yellow-phase PbRbI3 was studied in r2SCAN+rVV10, where its cell volume V (Z = 4) equals 846.8 Å³ and its volume per atom equals 42.34 Å³.

Within r2SCANh, LiNbO3-type TiZnO3 is found to have a cell volume V (hexagonal axes, Z = 6) of 305.1 Å³ and a volume per atom of 10.17 Å³.

Within PET-OMat-S (machine-learned potential), Ag3NaCl4 (P-43m) is found to have a cell volume V (Z = 1) of 226.6 Å³ and a volume per atom of 28.33 Å³.

Within SevenNet-0+D3(BJ) (machine-learned potential), thortveitite-type Mg2As2O7 (C2/m) is found to have a cell volume V of 264.2 Å³ and a number of formula units Z of 2.

InMg6Ba2 (P-3m1) was studied in r2SCAN meta-GGA, where its cell volume V (Z = 1) equals 273.1 Å³.

AgRhMg4 (P4/mmm) was studied in DFT (PBEsol), where its cell volume V equals 106.7 Å³ and its number of atoms in the cell equals 6.

Zn2Cd2MgO5 (Cm) was studied in DFT (PBEsol), where its cell volume V equals 266.9 Å³ and its number of formula units Z equals 2.

Within rev-vdW-DF2, cubic perovskite TaSrO3 (Pm-3m) is found to have a cell volume V (Z = 1) of 65.43 Å³.

Ag3KTe2 (C2/m) was studied in PET-OMat-S+D3(BJ) (machine-learned potential), where its cell volume V equals 635.2 Å³ and its number of atoms in the cell equals 24.

TiZrS4 (P-4m2) was studied in DFT (PBE), where its cell volume V equals 117.5 Å³, its number of formula units Z equals 1 and its volume per atom equals 19.58 Å³.

Within PBE+D3(BJ), ZrHfCl8 (P2) (remark: doubtful) is found to have a cell volume V of 272.6 Å³ and a number of formula units Z of 1.

Within DFT (PBEsol), Al2AgNi (P4/mmm) is found to have a cell volume V (Z = 1) of 55.13 Å³ and a volume per atom of 13.78 Å³.

LiCu3Se3 (Pmmn) was studied in r2SCAN+rVV10, where its cell volume V (Z = 2) equals 260.5 Å³.

ordered CdS0.5Se0.5 (P6_3mc) was studied in DFT (PBEsol), where its cell volume V (8 atoms) equals 211.8 Å³ and its volume per atom equals 26.48 Å³.

Within r2SCAN meta-GGA, CrVO4-type GaPO4 (Cmcm) is found to have a cell volume V (Z = 4) of 247.2 Å³.

Within HSE06+D3, L12 Rh3Ti is found to have a cell volume V of 52.84 Å³ and a number of atoms in the cell of 4.